Computed values

At the r2SCAN+rVV10 level, Ta2BSe2 (R-3m) shows a cell volume (hexagonal axes, 15 atoms) of 267.0 Å³.
According to DFT-r2SCAN, LiAu2 (Fd-3m) has a cell volume of 460.6 Å³ and a number of atoms in the cell of 24.
According to DFT-HSE06, InIrFeTi (F-43m) has a cell volume of 235.2 Å³ and a number of formula units Z of 4.
According to PET-OMAD-S (machine-learned potential), Sn3ZrO8 (R-3) has a cell volume (hexagonal axes) of 405.6 Å³ and a number of formula units Z of 3.
According to r2SCAN+rVV10, La6Si2AsI3 (C2/m) has a cell volume of 781.9 Å³, a number of atoms in the cell of 24 and a volume per atom of 32.58 Å³.
According to DFT-PBEsol, Ni3Fe2Mn (Pmmm) has a cell volume (Z = 1) of 64.31 Å³.
At the DFT-HSE06 level, Bi4PdRh (P4/mmm) shows a cell volume of 151.6 Å³, a number of formula units Z of 1 and a volume per atom of 25.27 Å³.
At the PBE+D3 level, D022 Ni3V shows a cell volume of 86.72 Å³ and a number of formula units Z of 2.